DFT results

| Compound | Symmetry | Case | Functional | Remark | Result |
|---|---|---|---|---|---|
| Sr2Pd3Sn | R-3m, No. 166 | - | DFT (r2SCAN) | metallic, and in good metals electrons carry most of the heat | bulk over shear modulus 3.07; longitudinal sound speed 3.80 km/s; transverse sound speed 1.81 km/s; mean sound speed 2.03 km/s; Debye temperature 216 K; minimum lattice thermal conductivity 0.53 W/(m K) |
| amorphous Sn77Zn13W10 oxide | - | - | r2SCAN+rVV10 | a learned potential made the glass | Cahill-Pohl minimum thermal conductivity at 300 K 0.90 W/(m K); Cahill-Pohl minimum thermal conductivity at high temperature 1.0 W/(m K); longitudinal speed of sound 4.86 km/s; transverse speed of sound 2.54 km/s |
| Zr2PSe2 | R-3m, No. 166 | - | r2SCAN+rVV10 | - | field gradient Vzz (Zr) -1.61 ×10²¹ V/m²; field gradient's asymmetry (Zr) 0.00; quadrupole coupling size (Zr) 6.87 MHz; highest NQR line (Zr) 2.06 MHz; field gradient Vzz (P) -1.06 ×10²¹ V/m²; field gradient's asymmetry (P) 0.00 |
| Hf5Mn4Cu | P4/mmm | - | DFT (r2SCAN) | - | nearest neighbours (Hf–Mn) 2.69 Å; nearest neighbours (Hf–Cu) 2.81 Å |
| Sc2FeC2 | C2/m, No. 12 | - | DFT (r2SCAN) | - | volume 13.4 Å³ per atom |
| Na2MnTiS4(10-1) surface | P2/m, No. 10 | - | DFT (r2SCAN) | - | surface energy 0.35 J/m² |
| CoAgSn4 | C2/c, No. 15 | - | DFT (r2SCAN) | - | sizes of spin moments (with spin-orbit coupling, Co) 0.84 μB; net spin moment (with spin-orbit coupling) 0.85 μB per formula unit |
| VZn3/AlGaSb2 (001) Schottky contact | - | - | r2SCAN with HSE06 band edges | this method failed its lab check | electron barrier 0.60 eV; hole barrier 0.25 eV |
| GaAl3InBAs6 | Cm | - | PET-OMat-S+D3(BJ) (machine-learned potential) | - | longitudinal speed of sound in a polycrystal 5.190 km/s; transverse speed of sound in a polycrystal 2.869 km/s; elastic Debye temperature 339.5 K |
| KVTeO6(10-13) surface | P-31c, No. 163 | - | DFT (r2SCAN) | may be polar | surface energy 0.48 J/m² |
| LiSr2Pt4Si3 | P-4m2, No. 115 | - | DFT (r2SCAN) | - | reflectance (450 nm) 46 %; reflectance (550 nm) 49 %; reflectance (633 nm) 56 %; reflectance (650 nm) 57 % |
| La2RhAu3Zn4 | P-4m2 | - | DFT (r2SCAN) | - | unscreened plasma energy of free electrons 4.14 eV; least unscreened plasma energy over polarisations 3.75 eV; lowest plasmon 11.29 eV; plasmonic quality −ε1/ε2 at 633 nm 0.46; sunlight absorbed by an opaque piece 34 %; daylight through a 10 nm film 31 % |
| Sr2Eu2Bi2O | I4/mmm, No. 139 | - | r2SCAN+rVV10 | - | interband ε2 (0.5 eV) 6.6; interband ε2 (0.75 eV) 4.9; interband ε2 (1 eV) 4.6; interband ε2 (1.25 eV) 4.1; interband ε2 (1.5 eV) 5.0; interband ε2 (2 eV) 5.2 |
| a-Al0.7Zn0.3O1.35 gate dielectric on GaN | - | - | r2SCAN with hybrid band edges | a learned potential made the glass | hole barrier 1.148 eV |
| AgZn3(CO3)4 | C2 | - | DFT (r2SCAN) | - | bulk modulus 117 GPa |
| C26H24Cd2N6O14 | P-1, No. 2 | - | r2SCAN+rVV10 | - | shear modulus 6.0 GPa; Young's modulus 15.4 GPa; Poisson ratio 0.28; density 1.92 g/cm³; hydrostatic bulk modulus 7.0 GPa; universal anisotropy index 6.6 |
| body-centered cubic W (110)/tetragonal MgF2 (100) junction | - | - | r2SCAN+rVV10 | this method failed a lab check: work of separation | work of separation 0.916 J/m² |
| HoIn3 | Pm-3m, No. 221 | - | DFT (r2SCAN) | - | absorption of a small sphere in water (400 to 700 nm) 12 μm²/μm³; absorption of a small sphere in water (700 to 1350 nm) 3.6 μm²/μm³ |
| SrMgCu | C2/m, No. 12 | - | DFT (r2SCAN) | - | elastic constant (C46) 3.1 GPa |
| TiGeO4 | Cmmm, No. 65 | T/K = 600 | DFT (r2SCAN) | - | median free path (heat carriers) 8.1 nm; median speed (heat carriers) 4.6 km/s; median lifetime (heat carriers) 1.6 ps |
| TiMo4Mn3 | R-3m, No. 166 | - | DFT (r2SCAN) | - | shear modulus 69 GPa; Young's modulus 179 GPa |
| Cu2InGaO4 | P-3m1 | at 300 K | DFT (r2SCAN) | - | median free path (heat carriers) 74 nm; median speed (heat carriers) 2.9 km/s; median lifetime (heat carriers) 21 ps |
| CH4 | I-43m, No. 217 | - | r2SCAN+D3(BJ) | - | mean electron mass 0.64 electron masses |
| NbCo4Cu | F-43m, No. 216 | - | DFT (r2SCAN) | - | reflectance (450 nm) 56 %; reflectance (550 nm) 56 %; reflectance (633 nm) 60 %; reflectance (650 nm) 60 % |
| kieserite (MgSO4·H2O) | - | - | DFT (r2SCAN) | - | hole mass (at 4° from [10−1]) 4.4 m_e; hole mass (along b) 6.8 m_e; hole mass (at 2° from [101]) 13 m_e |
| YMg4 | I4/m, No. 87 | - | DFT (r2SCAN) | metallic, and in good metals electrons carry most of the heat | bulk over shear modulus 2.37; longitudinal sound speed 5.00 km/s; transverse sound speed 2.60 km/s; mean sound speed 2.91 km/s; Debye temperature 297 K; minimum lattice thermal conductivity 0.67 W/(m K) |
| Ni4PtCu15 | P4/mmm, No. 123 | - | DFT (r2SCAN) | - | states at the Fermi level per eV per atom of its element (Ni 3d) 0.72; states at the Fermi level per eV per atom of its element (Pt 5d) 0.35; states at the Fermi level per eV per atom of its element (Cu 3d) 0.21 |
| CaSnBi2O8 | Cmm2, No. 35 | - | DFT (r2SCAN) | - | volume 13.7 Å³ per atom |
| Pd5B | P21/c, No. 14 | - | DFT (r2SCAN) | - | mean Bader charge (Pd) -0.09 e; mean Bader charge (B) 0.46 e |
| Ni4InSb | Cmcm, No. 63 | - | DFT (r2SCAN) | - | shear modulus 69.3 GPa; Young's modulus 181 GPa; Poisson ratio 0.30; density 9.30 g/cm³; hydrostatic bulk modulus 154 GPa; universal anisotropy index 0.21 |
| monolayer GaSe supported on RuAl (110) | - | - | r2SCAN+rVV10 with HSE06 band edges | this method failed a lab check: a barrier's change between two contacts, against spectra | electron barrier 0.986 eV; hole barrier 2.00 eV |
| AcCmN2 | R-3m | - | DFT (r2SCAN) | - | volume 18.4 Å³ per atom |